Simulation summary

When amorphous Si86Y14 oxynitride with 9% N is calculated with HSE (remark: a learned potential made the glass), the calculated gap with tail states is 5.027 eV.

When amorphous AlSiOxNy (Al:Si = 55:45, O:N = 64:36) is calculated with HSE (remark: a learned potential made the glass), the calculated gap with tail states is 4.241 eV.

When amorphous Si69Sr18Y13 oxynitride with 5% N is calculated with HSE (remark: a learned potential made the glass), the calculated gap with tail states is 5.044 eV.